r2SCAN with HSE06 band edges predicts that the point defect Cl(O) in Bi2(SO4)(TeO3)2 [C2/c] (8f lattice site located at 0.2, 0.27, 0.62) (remark: further charges may be stable) has an unpaired electron count at charge +1 of 0.00, an unpaired electron count at charge 0 of 1 and an unpaired electron count at charge -1 of 0.00. r2SCAN with HSE06 band edges gives the point defect Va(Cs) in CsCa(N3)3·H2O [P-1] (remark: further charges may be stable) an unpaired electron count at charge 0 of 1 and an unpaired electron count at charge -1 of 0.00. r2SCAN with HSE06 band edges predicts that the point defect Va(Sn) in Mg2SnGeN4 [Pmn21] (remark: further charges may be stable) has an unpaired electron count at charge -2 of 2. r2SCAN with HSE06 band edges gives the point defect H(i) in TiSn7O16 [Immm] (remark: further charges may be stable) an unpaired electron count at charge +1 of 0.00 and an unpaired electron count at charge 0 of 1. r2SCAN with HSE06 band edges gives the point defect Mg(Y) in α-Y2TiO5 (Wyck. 4c, x/a = 0.12, y/b = 0.25, z/c = 0.22) an unpaired electron count at charge +2 of 1, an unpaired electron count at charge +1 of 0.00, an unpaired electron count at charge 0 of 1 and an unpaired electron count at charge -1 of 0.00. r2SCAN with HSE06 band edges predicts that the point defect N(O) in Ba2Sc2(B2O5)(BO3)2 [C2/c] (on the 4e position, fractional coordinates 0, 0.58, 0.25) has an unpaired electron count at charge +1 of 0.00, an unpaired electron count at charge 0 of 1 and an unpaired electron count at charge -1 of 0.00. r2SCAN+rVV10 with HSE06 band edges gives Sn on Sb's site in Sr5Al2Sb6 [Pnma] (site 4c at 0.5 0.25 0.91) an unpaired electron count at charge 0 of 1 and an unpaired electron count at charge -1 of 0.00. r2SCAN with HSE06 band edges predicts that the point defect Si(V) in triclinic Mg2V2O7 (lattice site 2i, frac. coords [0.36, 0.29, 0.86]) has an unpaired electron count at charge +2 of 1, an unpaired electron count at charge +1 of 0.00, an unpaired electron count at charge 0 of 1 and an unpaired electron count at charge -1 of 0.00. r2SCAN with HSE06 band edges gives the point defect Sr(Ag) in AgCu2PS4 [Pmn21] an unpaired electron count at charge +1 of 0.00, an unpaired electron count at charge 0 of 1 and an unpaired electron count at charge -1 of 0.00. r2SCAN with HSE06 band edges gives the point defect Mg(i) in MgTa2O6 [Pbcn] (remark: further charges may be stable) an unpaired electron count at charge +2 of 0.00, an unpaired electron count at charge +1 of 1 and an unpaired electron count at charge 0 of 2. r2SCAN with HSE06 band edges gives N on Se's site in FeSe2 [Pa-3] an unpaired electron count at charge +2 of 3, an unpaired electron count at charge 0 of 1 and an unpaired electron count at charge -1 of 0.00. r2SCAN with HSE06 band edges predicts that the point defect C(O) in benitoite-type KMgP3O9 (at fractional coordinates (0.07, 0.41, 0.12), position 12l) has an unpaired electron count at charge +3 of 1, an unpaired electron count at charge +2 of 0.00, an unpaired electron count at charge +1 of 1, an unpaired electron count at charge 0 of 2, an unpaired electron count at charge -1 of 1 and an unpaired electron count at charge -2 of 0.00.